First-principles data

Ca3N2 (P63/mmc) was studied in LDA, where its volume of the conventional unit cell (Z = 2) equals 178.6 Å³. ZnAg₄Ca (Pmma, #51) was studied in r2SCAN, where its volume of the conventional unit cell equals 235.7 Å³ and its number of atoms in the cell equals 12. Within WC, AgCu₃ (I4/mmm, #139) is found to have a volume of the conventional unit cell (8 atoms) of 102.0 Å³. SnGe₂SiSeS₇ (P1, #1) was studied in PBEsol, where its volume of the conventional unit cell equals 295.0 Å³ and its number of atoms in the cell equals 12. Within rev-vdW-DF2, lead chloride iodide (P4/nmm, #129) is found to have a volume of the conventional unit cell (Z = 2) of 183.6 Å³. Within PET-OMat-S (machine-learned potential), HfInS2 (R-3m) is found to have a volume of the conventional unit cell (hexagonal axes, Z = 3) of 301.1 Å³. Zr2InC (R3m) was studied in PET-MAD-S 1.6 (machine-learned potential), where its volume of the conventional unit cell (hexagonal axes) equals 222.0 Å³ and its number of atoms in the cell equals 12. Within r2SCAN+rVV10, ZrRhTe₄ (P2₁/m, #11) is found to have a volume of the conventional unit cell (12 atoms) of 335.9 Å³. Within PET-MAD-S 1.6 (machine-learned potential), Fe (Fm-3m) is found to have a volume of the conventional unit cell of 39.26 Å³ and a number of atoms in the cell of 4. Within r2SCAN, Ni₂AsBr (P4̄m2, #115) is found to have a volume of the conventional unit cell of 73.98 Å³, a number of formula units Z of 1 and a volume per atom of 18.49 Å³. Within MACE-MPA-0 (machine-learned potential), cristobalite-type boron arsenate is found to have a volume of the conventional unit cell (Z = 2) of 148.0 Å³. Ta₃V₅ (P4/mmm, #123) was studied in PBEsol, where its volume of the conventional unit cell equals 118.1 Å³, its number of formula units Z equals 1 and its volume per atom equals 14.76 Å³.